DFT results

## Ca2NiIn3 intermetallic (#25)
DFT-r2SCAN results
reflectance (450 nm): 49 %
reflectance (550 nm): 65 %
reflectance (633 nm): 62 %
reflectance (650 nm): 62 %

## HfRhZn2 (Pmmn)
DFT-r2SCAN results
field gradient Vzz (Zn): -2.35 ×10²¹ V/m²
field gradient's asymmetry (Zn): 0.51
quadrupole coupling size (Zn): 6.93 MHz
highest NQR line (Zn): 1.98 MHz

## cubic PbF2 (111) on orthorhombic Ba2ZnAs2 (010)
r²SCAN+rVV10 results
work of separation: 0.82 J/m²
shortest distance across: 2.61 Å
interface dipole: 1.20 eV

## selenium disulfide (SeS2) (#1)
r²SCAN+rVV10 results
nearest neighbours (S–S): 1.96 Å
nearest neighbours (Se–S): 2.18 Å

## BaSrNb2O6 (Fm-3m), at 2.5 GPa
DFT-r2SCAN results
theoretical band gap: 0.0 eV

## Sc5CoCu4 intermetallic (#123)
DFT-r2SCAN results
shear modulus: 46.2 GPa
Young's modulus: 119 GPa
Poisson ratio: 0.29
density: 5.35 g/cm³
hydrostatic bulk modulus: 96.0 GPa
universal anisotropy index: 0.09

## Ga2Al4P5As (#156)
GFN1-xTB (tight binding) results
shear modulus (Hill average): 33.72 GPa
Young's modulus (Hill average): 84.95 GPa
elastic constant C11: 109.9 GPa
elastic constant C12: 37.96 GPa
elastic constant C13: 29.84 GPa
elastic constant C33: 115.1 GPa

## Rb2ScSi4O10F (#11)
DFT-r2SCAN results
nearest neighbours (Si–O): 1.58 Å
nearest neighbours (Sc–O): 2.07 Å
nearest neighbours (Sc–F): 2.09 Å
nearest neighbours (Rb–O): 2.88 Å

## Cu2MgGeSe4 (#121), hole carriers
HSE06+SOC results
highest power factor over relaxation time (300 K): 11 ×10¹⁰ W/(m K² s)
highest power factor over relaxation time (600 K): 38 ×10¹⁰ W/(m K² s)
highest power factor over relaxation time (900 K): 68 ×10¹⁰ W/(m K² s)

## iridium triarsenide (IrAs3) (#204)
DFT-r2SCAN results
hole Frohlich coupling: 0.062
hole polaron binding: 1.7 meV
hole polaron mass: 0.054 m_e
mean longitudinal polar phonon: 27 meV

## yttrium carbonate (Y2(CO3)3) (#199)
DFT-r2SCAN results
isochoric specific heat at 298 K: 0.599 J/(g K)

## ScLiSSe (#160)
DFT-HSE06 results
theoretical band gap: 2.4 eV

## scandium monotelluride (ScTe) (#225)
DFT-r2SCAN results
density: 5.62 g/cm³
energy above competing phases: 78 meV/atom
cohesive energy: 4.41 eV/atom
states at Fermi level: 0.75 per eV per atom
lab value: ScTe (hexagonal, P63/mmc): density = 5.65 g/cm³ (298 K)

## Ni4Zn3Ga intermetallic (#51)
DFT-r2SCAN results
states at the Fermi level: 0.34 per eV per atom

## MgPtF6 (magnesium platinum fluoride) (#148), hole carriers
r²SCAN+SOC results
remark: The holes are so heavy that they may hop rather than move in bands, which the calculation assumes
highest power factor over relaxation time (300 K): 7.2 ×10¹⁰ W/(m K² s)
highest power factor over relaxation time (600 K): 4.9 ×10¹⁰ W/(m K² s)
highest power factor over relaxation time (900 K): 3.6 ×10¹⁰ W/(m K² s)

## Ba2LaFeO6 (barium lanthanum iron oxide) (#225)
DFT-PBEsol results
remark: not the ground state
lowest optical phonon at the zone centre (negative if imaginary): -26.79 cm⁻¹